Calculated properties

We ran PBEsol+U on CuNiRhF<sub>6</sub> (space group No. 102) and found that its wavenumber ν̃ of the most intense IR line is 473 1/cm, its intensity of the strongest IR band is 787 km/mol, its total infrared intensity is 2055 km/mol and its largest ω<sub>LO</sub> among the polar modes is 549 1/cm.
When SrYON (space group No. 57) is calculated with r²SCAN, the number of electrons in occupied 4d states per Y atom is 1.5, the occupied Y 4d band center relative to the valence band maximum is -1.91 eV, the number of electrons in occupied 2p states per O atom is 5.3, the occupied O 2p band center relative to the valence band maximum is -3.05 eV, the number of electrons in occupied 2p states per N atom is 4.3 and the occupied N 2p band center relative to the valence band maximum is -1.33 eV.
We ran MACE-MPA-0 (machine-learned potential) on HfFeIr2Co2Ga2 (space group P-4m2) and found that its E<sub>f</sub> is -0.43 eV atom⁻¹.
We ran r²SCAN on DyPdBi (space group No. 216) and found that its mean vibrational frequency is 106 1/cm, its T<sub>D</sub> derived from the average phonon frequency is 202 K, its maximum phonon gap is 0 1/cm, its zero-point energy is 19.6 meV/atom and its isochoric specific heat capacity (298 K) is 0.153 J/(g K).
When Ta<sub>2</sub>O<sub>5</sub> (ditantalum pentoxide) (space group No. 8) is calculated with r²SCAN, the maximum longitudinal piezoelectric stress coefficient is 1.56 C/m2, the maximum longitudinal piezoelectric coefficient d<sub>33</sub>* is 5.7 pC/N, the maximum shear piezoelectric coefficient d is 10.3 pC/N, the absolute value of the hydrostatic piezoelectric charge coefficient is 2.2 pC/N, the maximum longitudinal piezoelectric voltage coefficient is 19.9 mV m/N and the highest electromechanical coupling constant K² (thickness mode) is 2.5 %.
When K<sub>2</sub>CN<sub>4</sub>O<sub>5</sub> (space group No. 14) is calculated with r²SCAN, the mean Bader charge on potassium atoms is 0.89 e, the mean Bader charge on carbon atoms is 1.86 e, the mean Bader charge on nitrogen atoms is -0.01 e and the mean Bader charge on oxygen atoms is -0.72 e.
When LaCe2GeN5 (space group I4/mcm) is calculated with r²SCAN, the basal-plane hole effective mass is 0.74 m_e and the c-axis hole mass m<sub>h</sub>,c is 0.51 m_e.
We ran r²SCAN on Ga<sub>3</sub>Ge (space group No. 123) and found that its average atomic basin volume of gallium from Bader analysis is 17.8 Å³ and its average atomic basin volume of germanium from Bader analysis is 19.8 Å³.